Calculated properties

HSE03 gives PdNi2Tl (P4/mmm) (remark: another spin order may be lower) a magnetic moment of 1.75 μB per formula unit.
r2SCAN gives ScFeIr (Imma) a magnetic moment of 2.5 μB per formula unit.
PBE predicts that MnPtBe2 (Fm-3m) has a magnetic moment of 3.1 μB/formula unit.
r2SCAN predicts that BeGa2O4 (P21/m) has a magnetic moment per formula unit of 0.00 μB.
HISS predicts that CrGeF6 (R-3) (remark: another spin order may be lower) has a total magnetic moment of 4.0 μB/formula unit.
r2SCAN predicts that Sc2Mn2Ga2C (C2/m) has a total spin moment of 0.00 μB per formula unit.
HSE06+D3 predicts that As2Se2S (Cm) has a magnetic moment of 0.00 μB/formula unit.
HSE06 predicts that Mo2Re2S3Te5 (P3m1) (remark: another spin order may be lower) has a total magnetic moment per formula unit of 1.27 μB.
DD-RSH-CAM gives CaReF6 (R-3m) (remark: another spin order may be lower) a net moment of 3.00 μB/formula unit.
PBE predicts that B2 CoFe (Pm-3m) has a total spin moment per formula unit of 4.50 μB.
r²SCAN+U predicts that Mn15SnO24 (R-3) has a total magnetic moment per formula unit of 61.00 μB.
r2SCAN predicts that CrV2CN2 (Fmmm) has a total magnetic moment per formula unit of 0.00 μB.
LDA predicts that ZrAu2 (I4/mmm) has a net moment of 0.00 μB/formula unit.
r²SCAN+U gives SrAlPuO6 (P-31c) a magnetic moment per formula unit of 1.00 μB.
r2SCAN predicts that KSbO3 (Fd-3m) has a magnetic moment per formula unit of 0.00 μB.
r2SCAN gives RbGdMo2O8 (rubidium gadolinium bis(molybdate)) (Pbcn) (remark: the magnetic order is undecided) a total spin moment per formula unit of 0.00 μB.
r2SCAN predicts that Ba4N2Se (P2/m) has a total spin moment of 0.00 μB/formula unit.
r²SCAN+rVV10 predicts that Rb2AuRhI6 (P21/c) has a magnetic moment per formula unit of 0.00 μB.
r²SCAN+rVV10 gives GeWO5 (I4/mmm) a magnetic moment of 0.00 μB per formula unit.
r2SCAN predicts that RbLi(NO3)2 (P-421m) has a magnetic moment of 0.00 μB/formula unit.
r2SCAN predicts that PaUCo2 (C2) has a magnetic moment of 0.00 μB/formula unit.
HSE06 predicts that PbMnF6 (R-3) has a net magnetic moment of 0.00 μB per formula unit.
PBE gives LuIrSi (Pnma) a magnetic moment of 0.00 μB/formula unit.
r²SCAN+rVV10 gives KRu2P2 (I4/mmm) a magnetic moment of 0.00 μB/formula unit.
r2SCAN gives La4TeS3 (P63/mmc) a M_tot per f.u. of 0.00 μ_B.
rev-vdW-DF2+SOC gives La2Co2O3S2 (I4/mmm) (remark: not the ground state) a net magnetic moment of 5.58 μB per formula unit.
r²SCAN+rVV10 predicts that NaLiGeF6 (P312) has a net magnetic moment of 0.00 μB per formula unit.
r²SCAN+rVV10 gives Pt2BiSb (Pbcm) a net moment per formula unit of 0.00 μB.
r²SCAN+U gives α-iron(III) oxide a M_tot per f.u. of 0.00 μ_B.
r²SCAN+rVV10 predicts that LuScAs2 (R-3m) has a total magnetic moment of 0.00 μB/formula unit.
r2SCAN predicts that CoAu3In2 (Cm) (remark: another spin order may be lower) has a magnetic moment per formula unit of 1.61 μB.
HSEsol predicts that Cd8Si8Sb15O (C2) (remark: the magnetic order is undecided) has a total magnetic moment per formula unit of 0.78 μB.